Simulation summary

NbVO4 (niobium vanadium oxide) [C2/m] was studied in r²SCAN+U, where its maximum magnetic moment on an individual atom equals 1.52 μ_B, its volume magnetization μ_0M equals 0.00 T and its energy change from FM to the most stable non-FM ordering equals -3 meV per magnetic atom.
Sc6NiPd2Zn3 intermetallic [Cmmm] was studied in MACE-MPA-0 (machine-learned potential), where its cell volume per atom equals 18.0 Å^3/atom.
Within MACE-MPA-0 (machine-learned potential), EuSrTi2O6 [I-42m] (+0.75% biaxial strain in the (001) plane) is found to have a cell volume per atom of 12.3 Å^3/atom.
K4CoMo4O15 (potassium cobalt molybdenum oxide) [P-1] was studied in r²SCAN+U shifted to the HSE06 gap, where its refractive index n_a at 589 nm equals 1.94, its refractive index at 589 nm approximately along c* equals 1.99 and its 589 nm refractive index along an indicatrix axis inclined at 4° to b equals 1.99.